Computed values

compound & space group & case & method & smallest principal plasma frequency ħω_p [eV] & second-largest principal plasma energy ħω_p as a fraction of the largest & reflectance at 250 nm [%] & localized surface plasmon resonance quality factor −ε$_1$/ε$_2$ at 250 nm & lightness L* & a* \\
\hline
palladium ditelluride (PdTe$_2$) & Pa$\bar{3}$, cubic & wavelength: 250, thickness: 10 & GGA-PBEsol & 2.89 & 1 & 47 & 0.57 & 83 & -2 \\